DFT (r2SCAN) run on orthorhombic Sc4ZrN5 (#71) finished: plasma energy ħω_p = 4.2 eV, rms Fermi velocity √⟨v_F²⟩ = 0.76 ×10⁶ m/s, density of states at the Fermi level for both spins = 0.14 per eV per atom, electron-phonon coupling strength = 0.29, electron–phonon transport coupling constant λtr = 0.34, phonon energy at which the cumulative transport electron-phonon coupling reaches half its total = 55 meV
r2SCAN+U+rVV10 run on triclinic CoOs2F12 (#2) finished: average atomic basin volume of cobalt from Bader analysis = 9.0 Å^3, average atomic basin volume of osmium from Bader analysis = 10.4 Å^3, average atomic basin volume of fluorine from Bader analysis = 13.4 Å^3